DFT results

orthorhombic Sr2ScNbO6 (space group Amm2, #38) / MACE-MPA-0 (machine-learned potential) / unit cell volume 279.0 Å³ / number of atoms in the cell 20 / volume per atom 13.95 Å³
tetragonal Sc3Mg2Zr (space group P4/mmm, #123) / r2SCAN+rVV10 / volume of the unit cell (Z = 1) 140.9 Å³
AlB2-type CrB2 / MS-B86bl / unit cell volume (Z = 1) 23.65 Å³
OsPdBi (space group F-43m) / PET-OMat-S (machine-learned potential) / cell volume 248.7 Å³ / number of formula units Z 4 / volume per atom 20.73 Å³
rhombohedral Co3Ni2Be4P (space group R-3m, #166) / r2SCAN / cell volume (hexagonal axes, 30 atoms) 267.9 Å³
PbSnSe2 (space group R-3m) / SevenNet-l3i5 (machine-learned potential) / volume of the unit cell (hexagonal axes) 347.3 Å³ / number of formula units Z 3 / volume per atom 28.94 Å³
tetradymite-type Sb2SeTe2 (space group R-3m) / PET-OMAD-S+D3(BJ) (machine-learned potential) / unit cell volume (hexagonal axes, Z = 3) 420.1 Å³
CsAlTe2 (space group C2) / r2SCAN (remark: doubtful) / cell volume (16 atoms) 740.5 Å³
Ni4Co4Si3Ge (space group Pm) / HSE06 / unit cell volume 127.4 Å³ / number of formula units Z 1 / volume per atom 10.61 Å³
rhombohedral Ag6Cu (space group R-3, #148) / PBEsol / cell volume V (hexagonal axes, 21 atoms) 335.3 Å³
cubic CaF2 (space group Fm-3m, #225) / PBEsol / volume of the conventional unit cell (Z = 4) 159.3 Å³
monoclinic Cs4CuHgAs2 (space group C2/m, #12) / PET-OMAD-S (machine-learned potential) / cell volume V (16 atoms) 559.8 Å³